Simulation summary

Within DFT-HSE06, Cd1 Ge2 Pd1 Pt1 in I-4m2 is found to have a unit cell volume (Z = 2) of 183.5 Å³. Within DFT-r2SCAN, LaCoGa4 in Pmma is found to have a volume of the unit cell of 214.4 Å³ and a number of formula units Z of 2. B3 In1 N2 P2 in P3m1 was studied in PBE+D3(BJ), where its cell volume (8 atoms) equals 97.50 Å³. As3 Ca2 Ga1 In1 Pt1 in P-6m2 was studied in r2SCAN+rVV10, where its unit cell volume (16 atoms) equals 378.2 Å³. Within DFT-PBEsol, Co1 Ir1 O6 Sr1 in P312 is found to have a cell volume of 115.3 Å³ and a number of atoms in the cell of 9. Within r2SCAN+rVV10, Li1 Rb1 Sn2 Te3 in R3m is found to have a cell volume V (hexagonal axes) of 689.6 Å³ and a number of formula units Z of 3. Within DFT-HSE06, Ca2 Co3 Pt1 in R-3m is found to have a cell volume V (hexagonal axes) of 329.5 Å³ and a number of formula units Z of 3. La1 Os2 P2 in I4/mmm was studied in DFT-PBE, where its unit-cell volume equals 181.1 Å³, its number of formula units Z equals 2 and its volume per atom equals 18.11 Å³. B2 Ba1 O6 Pb1 in R-3 was studied in DFT-PBEsol, where its volume of the conventional unit cell (hexagonal axes, 30 atoms) equals 409.1 Å³ and its volume per atom equals 13.64 Å³. Within LAK, Lu1 Mg1 N1 O1 in P4/mmm is found to have a unit cell volume (4 atoms) of 48.68 Å³. La1 O6 Sb1 Sr1 Zn1 in F-43m was studied in DFT-PBE, where its cell volume V equals 525.2 Å³ and its number of formula units Z equals 4. Within PBEsol+D4, Ga2 S1 Se2 in Imm2 is found to have a unit cell volume of 225.4 Å³ and a number of formula units Z of 2. 2H-GaSb was studied in PET-MAD-S 1.6 (machine-learned potential), where its cell volume equals 115.7 Å³, its number of atoms in the cell equals 4 and its volume per atom equals 28.92 Å³. α-Mg was studied in CHGNet 0.3.0 (machine-learned potential), where its cell volume V (2 atoms) equals 45.69 Å³. Within DFT-PBE, Cu3TaTe4 in P-43m is found to have a cell volume V of 217.3 Å³ and a number of formula units Z of 1. Ag7 F32 Gd1 Nb1 O8 V7 in P1 was studied in r2SCANh, where its volume of the unit cell (56 atoms) equals 734.7 Å³. Within r2SCAN+rVV10, C7H8AgN3O4 in P-1 is found to have a conventional cell volume (46 atoms) of 433.3 Å³. Within SevenNet-0 (machine-learned potential), Cs2AgPbBrCl5 in I4 is found to have a unit cell volume of 670.6 Å³, a number of atoms in the cell of 20 and a volume per atom of 33.53 Å³. LiEuGe2 in Pnma was studied in DFT-r2SCAN, where its cell volume equals 344.2 Å³ and its number of formula units Z equals 4. Be1 Mg1 S4 Zn2 in R3m was studied in DFT-r2SCAN, where its cell volume V (hexagonal axes, Z = 3) equals 456.5 Å³. Within r2SCAN+U, NiMn2SbO6 in P1 is found to have a volume of the conventional unit cell (10 atoms) of 109.4 Å³ and a volume per atom of 10.94 Å³. Within DFT-r2SCAN, Ge2 Ni1 Se1 Te2 in I4/mmm (remark: not the ground state; doubtful) is found to have a cell volume V of 269.9 Å³ and a number of atoms in the cell of 12. γ′-AlNi3 was studied in SevenNet-l3i5 (machine-learned potential), where its cell volume (Z = 1) equals 45.00 Å³. Cd2 Hg3 S3 Se2 in Imm2 was studied in PET-OMat-S (machine-learned potential), where its volume of the conventional unit cell equals 562.6 Å³, its number of formula units Z equals 2 and its volume per atom equals 28.13 Å³. Within DFT (LDA), Ti2Nb3 in R-3m is found to have a unit cell volume (hexagonal axes, 15 atoms) of 248.7 Å³ and a volume per atom of 16.58 Å³. B4 N3 P1 in Cm was studied in PET-MAD-S 1.6 (machine-learned potential), where its cell volume V (Z = 2) equals 116.6 Å³ and its volume per atom equals 7.286 Å³. alpha-Tb was studied in revTPSS, where its unit cell volume (2 atoms) equals 61.90 Å³. Within DFT-r2SCAN, La8 P1 Ti1 in C2 is found to have a volume of the unit cell (20 atoms) of 652.6 Å³. ordered Hf0.25Zr0.75N in Cmmm was studied in optB88-vdW, where its volume of the conventional unit cell equals 191.6 Å³ and its number of atoms in the cell equals 16. Within DFT-HSE06, ZnSiSbAs in Cc is found to have a unit cell volume of 391.4 Å³ and a number of atoms in the cell of 16. Ba2 La1 Pd4 Y1 in P2/c was studied in DFT-r2SCAN, where its unit-cell volume (16 atoms) equals 443.5 Å³ and its volume per atom equals 27.72 Å³. Within PBE+D3(BJ), As1 Ga1 In1 Sb1 in R3m is found to have a unit cell volume (hexagonal axes) of 350.6 Å³ and a number of formula units Z of 3.